When Ni10PbSiAs2 (I4/mmm) is calculated with OFR2 (remark: doubtful: it includes the strain energy of another functional's geometry), the formation energy is -0.18 eV atom⁻¹.

When interstitial Au in amorphous Al2O3 (mean over sites) is calculated with DFT-HSE06 (remark: this method missed its lab check; a learned potential made the glass), the vertical charge transition level above the VBM, charge 0 to -1 is 4.48 eV, the E_CBM − ε_vert(0→-1) is 0.98 eV, the vertical charge transition level above the VBM, charge -1 to 0 is 1.83 eV and the E_CBM − ε_vert(-1→0) is 3.64 eV.

When CaLa2SnO (calcium lanthanum tin oxide) (P4/mmm) is calculated with DFT-PBEsol, the formation energy is -1.58 eV atom⁻¹.

When LaAu2Ga2 intermetallic (I4/mmm) is calculated with DFT-r2SCAN, the g(EF) is 0.48 per eV per atom.

When In2Au4SbP (I4/mmm) is calculated with PET-OMat-S (machine-learned potential), the wavenumber of the lowest-lying optical phonon at the Brillouin zone centre (negative if imaginary) is -41.93 1/cm.

We ran DFT-r2SCAN on Co2Ni8Ir intermetallic (C2/m) and found that its bulk elastic modulus is 230 GPa.

We ran DFT-r2SCAN on Zr4TiZn (Cmmm) and found that its electric field gradient Vzz at Ti is -1.19 ×10²¹ V/m², its Ti-site field-gradient asymmetry parameter is 0.22, its absolute value of the nuclear quadrupole coupling constant of titanium is 7.09 MHz, its frequency of the uppermost Ti NQR line is 1.51 MHz, its electric field gradient Vzz at Zn is 1.40 ×10²¹ V/m² and its Zn-site field-gradient asymmetry parameter is 0.17.

When KNa3H4 (potassium sodium hydride) (I4/mmm) is calculated with DFT-r2SCAN, the electric field gradient Vzz at K is 1.46 ×10²¹ V/m², the K-site field-gradient asymmetry parameter is 0.00, the absolute value of the nuclear quadrupole coupling constant of potassium is 2.13 MHz and the frequency of the uppermost K NQR line is 1.06 MHz.

When Zr2V3Cr intermetallic (R-3m) is calculated with DFT-PBEsol, the C33 is 216.1 GPa, the C44 is 27.38 GPa, the Hill-averaged Poisson ratio is 0.416, the longitudinal sound velocity vl (polycrystalline) is 5.394 km/s, the transverse wave speed cT in a polycrystalline solid is 2.049 km/s and the Debye temperature ΘD from the average sound velocity is 276.9 K.

When CoPt (Pmma) is calculated with MACE-MPA-0 (machine-learned potential) (remark: without LO-TO splitting), the highest-frequency Γ mode without LO–TO splitting is 211 1/cm.

We ran r2SCAN, with faces that a learned potential relaxed and DFT didn't on CsRbZn8Sb2Te6O32 (P-1) and found that its formation energy of a 5 nm nanoparticle from MLIP-relaxed slabs (no DFT relaxation) is -1.282 eV atom⁻¹.

When YNbSe4 (C2/c) (+2% biaxial strain in the (010) plane) is calculated with DFT-r2SCAN, the largest Nb–ligand distance in the first coordination shell is 2.730 angstrom and the relative change in the (010) interplanar spacing is -1.699 %.

When the (001) facet of AgMg2InSe4 (silver magnesium indium selenide) (Cm) is calculated with r2SCAN+rVV10, the surface energy per unit area is 0.53 J m⁻².

We ran DFT-r2SCAN on Co2Si-type Ni2Ge and found that its high-frequency edge of the phonon DOS is 296 1/cm, its first moment of the normalized phonon density of states is 182 1/cm, its first-moment Debye temperature is 349 K, its widest gap in the phonon density of states is 0 1/cm, its zero-point vibrational energy is 33.8 meV per atom and its cV(298 K) is 0.367 J/g·K.

When RaFeCl4 (I4122) is calculated with r2SCAN+U+rVV10, the splitting between the top valence band and the next same-spin band is 1.18 eV.

When Cs3KLi4O4 (cesium potassium lithium oxide) (P1) is calculated with SevenNet-l3i5 (machine-learned potential), the wavenumber of the lowest-lying optical phonon at the Brillouin zone centre (negative if imaginary) is 23.55 1/cm.